| formula | space group | functional | unit cell volume (Z = 2) [Å³] | volume per atom [Å³] |
|---|---|---|---|---|
| Ra₃BaO₄ | P6₃/mmc, hexagonal | r²SCAN | 365.3 | 22.83 |